Crystal & Space group & Method & Calculated direct band gap [eV] \\
\hline
TcRa$_{3}$O$_{6}$ & C2/m, monoclinic & HSE06 & 1.34 \\